DFT-r2SCAN predicts that Sr2MgCu4Ga3 in P-4m2 has a distance to the convex hull of 78 meV atom⁻¹, a cohesive energy of 3.19 eV per atom, a D(E_F) of 0.53 per eV per atom, a γ_bare of 12.4 mJ/(mol K²) and a crystal density of 5.66 g/cm^3. r2SCAN+rVV10 predicts that KZr2Se6 in Immm has a distance to the convex hull of 0.0 meV atom⁻¹, a cohesive energy of 4.60 eV per atom, a D(E_F) of 0.07 per eV per atom, a γ_bare of 1.53 mJ/(mol K²) and a crystal density of 5.18 g/cm^3. DFT-r2SCAN gives LaAu3Al3 in Pmmn, no. 59 a distance to the convex hull of 6 meV atom⁻¹, a cohesive energy of 4.29 eV per atom, a D(E_F) of 0.44 per eV per atom, a γ_bare of 7.28 mJ/(mol K²), a crystal density of 9.88 g/cm^3 and a formation energy with SOC of -0.755 eV per atom. r2SCAN+rVV10 gives Hf4Fe2Bi5 in P2/m, no. 10 a distance to the convex hull of 162 meV atom⁻¹, a cohesive energy of 4.56 eV per atom, a D(E_F) of 0.48 per eV per atom, a γ_bare of 12.5 mJ/(mol K²), a crystal density of 10.44 g/cm^3 and a formation energy with SOC of -0.065 eV per atom. DFT-r2SCAN gives La3Y in R-3m, no. 166 a distance to the convex hull of 4 meV atom⁻¹, a cohesive energy of 3.97 eV per atom, a D(E_F) of 1.07 per eV per atom, a γ_bare of 10.08 mJ/(mol K²) and a crystal density of 5.63 g/cm^3. DFT-r2SCAN predicts that WCr4Pt in F-43m, no. 216 has a distance to the convex hull of 332 meV atom⁻¹, a cohesive energy of 4.43 eV per atom, a D(E_F) of 1.12 per eV per atom, a γ_bare of 15.78 mJ/(mol K²), a crystal density of 12.79 g/cm^3 and a formation energy with SOC of 0.177 eV per atom. r2SCAN+U gives Cu2NiIrO6 in R3, no. 146 a distance to the convex hull of 73 meV atom⁻¹, a D(E_F) of 0.17 per eV per atom, a γ_bare of 4.1 mJ/(mol K²), a crystal density of 7.90 g/cm^3 and a formation energy with SOC of -0.884 eV per atom. DFT-r2SCAN gives pentaniobium trisilicide (Nb5Si3) in I4/mcm, no. 140 a distance to the convex hull of 0.0 meV atom⁻¹, a cohesive energy of 6.51 eV per atom, a D(E_F) of 0.37 per eV per atom, a γ_bare of 7.04 mJ/(mol K²) and a crystal density of 7.07 g/cm^3. Experimentally, it has a density of 7.16 g/cm³.